{"compound": "Pd4Se(100) [P-421c]/ScF3(110) [Pm-3m] interface", "method": "r2SCAN+rVV10 with HSE06 band edges", "remark": "this method failed a lab check: a barrier's change between two metals on one substrate", "n-SBH [eV]": 2.74, "p-SBH [eV]": 6.05}
{"compound": "GaSb(001)/Mg interface", "method": "r2SCAN with HSE06 band edges", "remark": "this method failed a lab check: a barrier's change between two contacts on one III–V crystal; this method failed a lab check: a barrier's change between two nitrides or other such compounds on Si or Ge", "n-SBH [eV]": 0.275, "p-SBH [eV]": 0.263, "experimental value": "Mg on GaSb: Schottky barrier for electrons = 0.3 eV (300 K, n-type; average where reported values spread)"}
{"compound": "NbN(10-11) [P-6m2]/Y2MoO6(110) [C2/c] interface", "method": "r2SCAN+rVV10 with HSE06 band edges", "remark": "this method failed a lab check: a barrier's change between two metals on one substrate", "n-SBH [eV]": 0.32, "p-SBH [eV]": 3.01}
{"compound": "monolayer SnO contacted by TiC(100)", "method": "r2SCAN+rVV10 with HSE06 band edges", "remark": "this method failed a lab check: a barrier's change between two contacts, against spectra", "n-SBH [eV]": 1.37, "p-SBH [eV]": 2.618}
{"compound": "AuZn(110) [Pm-3m]/AlP(110) [F-43m] interface", "method": "r2SCAN+rVV10 with HSE06 band edges", "remark": "this method failed a lab check: a barrier's change between two metals on one substrate", "n-SBH [eV]": 0.78, "p-SBH [eV]": 1.49}
{"compound": "Zr0.9Sc0.1O1.95/GaN interface", "method": "r2SCAN with hybrid band edges", "remark": "a learned potential made the glass; this method failed a lab check: barrier for electrons", "CBO (Zr0.9Sc0.1O1.95 minus GaN) [eV]": 1.318}
{"compound": "Fm-3m ScSe(100) on Fm-3m LaN(100)", "method": "r2SCAN+rVV10 with HSE06 band edges", "remark": "this method failed a lab check: a barrier's change between two metals on one substrate", "n-SBH [eV]": -0.600, "p-SBH [eV]": 1.24}
{"compound": "TaNi2(001) [I4/mmm]/SnS2(0001) [P-3m1] interface", "method": "r2SCAN+rVV10 with HSE06 band edges", "remark": "this method failed a lab check: a barrier's change between two metals on one substrate", "n-SBH [eV]": 0.90, "p-SBH [eV]": 1.38}